Computed values

interface between ruthenium aluminide (110) and rock salt-structured sodium chloride (110) | r2SCAN+rVV10 (remark: this method failed a lab check: a work of adhesion's change between two substrates) | W$_{sep}$ 0.53 J/m² | metal–substrate work of adhesion W$_a$ (not exceeding 2σ_metal) 0.53 J/m² | equilibrium wetting angle θ$_{eq}$ 144 deg
zinc oxide (11$\bar{2}$0)/ScAl$_3$N$_4$(010) [wurtzite (11-20)] stack | r2SCAN+rVV10 | W$_{sep}$ 3.83 J/m² | shortest film–substrate distance 1.84 angstrom | interface dipole potential 0.80 eV
Fm-3m BaF2(111) on Fm-3m PrN(100) | r2SCAN+rVV10 | W$_{sep}$ 0.66 J/m² | shortest film–substrate distance 2.53 angstrom | interface dipole potential -0.52 eV
beryllium telluride (110)/AlInP$_2$(112) [zincblende (110)] stack | r2SCAN+rVV10 | W$_{sep}$ 1.57 J/m² | shortest cross-interface distance d$_{min}$ 2.14 angstrom | interface dipole energy 0.01 eV
silver(111)/magnesium stannide (111) stack | r2SCAN+rVV10 (remark: this method failed a lab check: work of separation) | W$_{sep}$ 1.33 J/m²
interface between iron(110) and indium oxide (110) (bixbyite type) | r2SCAN+rVV10 (remark: this method failed a lab check: a work of adhesion's change between two substrates) | W$_{sep}$ 2.30 J/m² | metal–substrate work of adhesion W$_a$ (not exceeding 2σ_metal) 2.30 J/m² | equilibrium wetting angle θ$_{eq}$ 101 deg
titanium carbide (100)/IGZO(11$\bar{2}$0) stack | r2SCAN+rVV10 (remark: this method failed a lab check: work of separation) | W$_{sep}$ 1.67 J/m²
interface between platinum(111) and orthorhombic perovskite-structured yttrium orthoaluminate (100) | r2SCAN+rVV10 (remark: this method failed a lab check: a work of adhesion's change between two substrates) | W$_{sep}$ 1.42 J/m² | metal–substrate work of adhesion W$_a$ (not exceeding 2σ_metal) 1.42 J/m² | equilibrium wetting angle θ$_{eq}$ 109 deg
tantalum nitride (10$\bar{1}$0) (P$\bar{6}$2m)/lutetium niobate (110) stack | r2SCAN+rVV10 (remark: this method failed a lab check: work of separation) | W$_{sep}$ 2.37 J/m²
interface between silver(111) and lithium niobate-structured lithium niobate (11$\bar{2}$0) | r2SCAN+rVV10 (remark: this method failed a lab check: a work of adhesion's change between two substrates) | W$_{sep}$ 0.620 J/m² | metal–substrate work of adhesion W$_a$ (not exceeding 2σ_metal) 0.620 J/m² | equilibrium wetting angle θ$_{eq}$ 120 deg
boron phosphide (110)/beryllium selenide (110) stack | r2SCAN+rVV10 | W$_{sep}$ 0.59 J/m² | shortest film–substrate distance 1.97 angstrom | interface dipole potential 0.53 eV
Fd-3m MgAl2O4(110) on Imma NiFe2O4(100) [spinel (110)] | r2SCAN+rVV10 | W$_{sep}$ 3.97 J/m² | shortest film–substrate distance 1.92 angstrom | interface dipole potential -0.000797 eV
P4/nmm BaHBr(001) on Pmn21 Te2SO7(110), fit 3 | r2SCAN+rVV10 | W$_{sep}$ 0.297 J/m² | shortest film–substrate distance 2.82 angstrom | interface dipole potential 0.267 eV
LaMg$_2$(100)/NaTmS$_2$(10$\bar{1}$4) stack | r2SCAN+rVV10 (remark: this method failed a lab check: work of separation) | W$_{sep}$ 0.70 J/m²
yttrium monosilicide (111)/cubic zinc sulfide (110) stack | r2SCAN+rVV10 (remark: this method failed a lab check: work of separation) | W$_{sep}$ 1.35 J/m²
interface between nickel(001) and La-ended X1 oxyorthosilicate-structured lanthanum oxyorthosilicate (010) | r2SCAN+rVV10 (remark: this method failed a lab check: a work of adhesion's change between two substrates) | W$_{sep}$ 1.29 J/m² | metal–substrate work of adhesion W$_a$ (not exceeding 2σ_metal) 1.29 J/m² | equilibrium wetting angle θ$_{eq}$ 124 deg
SrMg$_2$N$_2$(0001)/In$_4$Sn$_3$O$_{12}$(01$\bar{1}$) stack | r2SCAN+rVV10 | W$_{sep}$ 2.14 J/m² | shortest film–substrate distance 1.89 angstrom | interface dipole potential -1.87 eV
Co$_2$MnSi(111)/bismuth telluride (0001) stack | r2SCAN+rVV10 (remark: this method failed a lab check: work of separation) | W$_{sep}$ 1.97 J/m²
strontium tungstate (101)/rhombohedral molybdenum disulfide (0001) stack | r2SCAN+rVV10 | W$_{sep}$ 0.33 J/m² | shortest film–substrate distance 2.85 angstrom | interface dipole potential -0.22 eV
barium hexafluorogermanate (01$\bar{1}$2)/magnesium niobate (110) stack, coincidence cell 2 | r2SCAN+rVV10 | W$_{sep}$ 0.744 J/m² | shortest film–substrate distance 2.10 angstrom | interface dipole potential -0.127 eV
tantalum(110)/LaMg$_3$(111) stack, coincidence cell 3 | r2SCAN+rVV10 | W$_{sep}$ 2.47 J/m² | shortest film–substrate distance 2.74 angstrom | contact potential 1.97 eV
interface between scandium trialuminide (111) and rock salt-structured sodium fluoride (110) | r2SCAN+rVV10 (remark: this method failed a lab check: a work of adhesion's change between two substrates) | W$_{sep}$ 0.66 J/m² | metal–substrate work of adhesion W$_a$ (not exceeding 2σ_metal) 0.66 J/m² | equilibrium wetting angle θ$_{eq}$ 124 deg
magnesium(0001)/V$_3$Sb(100) stack | r2SCAN+rVV10 | W$_{sep}$ 1.78 J/m² | shortest film–substrate distance 2.61 angstrom | contact potential 0.28 eV
I4/mmm Sr3Ti2O7(001) on R3m MoS2(0001) | r2SCAN+rVV10 | W$_{sep}$ 0.45 J/m² | shortest film–substrate distance 3.20 angstrom | interface dipole potential -0.79 eV